YScO3 in Ibca, at 600 K; DFT (r2SCAN); lattice thermal conductivity (a) 4.1 W/(m K); lattice thermal conductivity (b) 4.0 W/(m K); lattice thermal conductivity (c) 3.6 W/(m K)
Mg3ZnO4 in P4/mmm, at 300 K; DFT (r2SCAN); lattice thermal conductivity 20 W/(m K); isotopically pure lattice thermal conductivity 21 W/(m K); lattice thermal conductivity in 100 nm grains 10 W/(m K); lattice thermal diffusivity 5.9 mm²/s; isochoric heat capacity 3.38 MJ/(m³ K); heat capacity weighted anharmonic linewidth percent of frequency 1.5
Li2O6TeZr in #146, T/K = 600; DFT (r2SCAN); lattice thermal conductivity (a) 3.7 W/(m K); lattice thermal conductivity (b) 3.7 W/(m K); lattice thermal conductivity (c) 3.8 W/(m K)
sodium orthotitanate (Na4TiO4) in #2, T/K = 300; DFT (r2SCAN); lattice thermal conductivity 3.7 W/(m K); isotopically pure lattice thermal conductivity 3.7 W/(m K); lattice thermal conductivity in 100 nm grains 2.9 W/(m K); lattice thermal diffusivity 1.5 mm²/s; isochoric heat capacity 2.44 MJ/(m³ K); heat capacity weighted anharmonic linewidth percent of frequency 2.8
F4La2Te in #166, T/K = 300; DFT (r2SCAN); lattice thermal conductivity (a) 2.9 W/(m K); lattice thermal conductivity (b) 2.9 W/(m K); lattice thermal conductivity (c) 2.5 W/(m K)
IrMnO6Sc in #163, T/K = 300; r2SCAN+U (remark: metallic, and in good metals electrons carry most of the heat; the lattice part leaves out scattering by electrons, so may be too high); lattice thermal conductivity (a) 7.5 W/(m K); lattice thermal conductivity (b) 7.5 W/(m K); lattice thermal conductivity (c) 6.1 W/(m K)
lanthanum oxyhydride (LaHO) in #129, T/K = 300; DFT (r2SCAN); lattice thermal conductivity (a) 13 W/(m K); lattice thermal conductivity (b) 13 W/(m K); lattice thermal conductivity (c) 11 W/(m K)
MgHgSe2 in P21/m, at 300 K; r2SCAN+rVV10; lattice thermal conductivity (a) 1.8 W/(m K); lattice thermal conductivity (b) 1.3 W/(m K); lattice thermal conductivity (c) 1.7 W/(m K)
Cu3NbS3Se in #160, T/K = 600; DFT (r2SCAN); lattice thermal conductivity 2.2 W/(m K); isotopically pure lattice thermal conductivity 2.2 W/(m K); lattice thermal conductivity in 100 nm grains 1.5 W/(m K); lattice thermal diffusivity 1.1 mm²/s; isochoric heat capacity 1.91 MJ/(m³ K); heat capacity weighted anharmonic linewidth percent of frequency 6.0
AlAuSe2 in #84, T/K = 300; r2SCAN+rVV10; lattice thermal conductivity (a) 1.4 W/(m K); lattice thermal conductivity (b) 1.4 W/(m K); lattice thermal conductivity (c) 4.2 W/(m K)
Ga3In2La3O12 in #230, T/K = 300; DFT (r2SCAN); lattice thermal conductivity 7.1 W/(m K); isotopically pure lattice thermal conductivity 7.7 W/(m K); lattice thermal conductivity in 100 nm grains 3.7 W/(m K); lattice thermal diffusivity 2.9 mm²/s; isochoric heat capacity 2.42 MJ/(m³ K); heat capacity weighted anharmonic linewidth percent of frequency 1.5
In3AlP4 in P-43m, at 600 K; DFT (r2SCAN); lattice thermal conductivity 15 W/(m K); isotopically pure lattice thermal conductivity 15 W/(m K); lattice thermal conductivity in 100 nm grains 5.6 W/(m K); lattice thermal diffusivity 9.1 mm²/s; isochoric heat capacity 1.65 MJ/(m³ K); heat capacity weighted anharmonic linewidth percent of frequency 1.3